r²SCAN predicts that Sc₂MgPd₃ (P3̄m1) has an avg. Bader vol. (Sc) of 10.6 Å3, an avg. Bader vol. (Mg) of 5.8 Å3 and an avg. Bader vol. (Pd) of 25.4 Å3.

r²SCAN predicts that Ag₅Au₅Al₂ (C2/m) has a per-atom electron population of the occupied Ag(4d) states of 9.8, a DOS-weighted average of E − EF over occupied Ag 4d states of -4.82 eV, a per-atom electron population of the occupied Au(5d) states of 9.7, a DOS-weighted average of E − EF over occupied Au 5d states of -4.92 eV, a per-atom electron population of the occupied Al(3p) states of 2.5 and a DOS-weighted average of E − EF over occupied Al 3p states of -4.27 eV.

PET-OMat-S (machine-learned potential) predicts that TlCuHfSe3 (Cmcm) has a mean phonon thermal conductivity κph at a temperature of 300 K of 0.653 W/m·K and an average lattice thermal conductivity of the isotopically pure crystal at 300 K of 0.656 W/m·K.

r²SCAN gives Co₃Ni₈ (C2/m) a stiffness coefficient c11 of 368 GPa, a stiffness coefficient c12 of 173 GPa, a stiffness coefficient c13 of 119 GPa, a stiffness coefficient c22 of 285 GPa, a stiffness coefficient c23 of 204 GPa and a stiffness coefficient c33 of 347 GPa.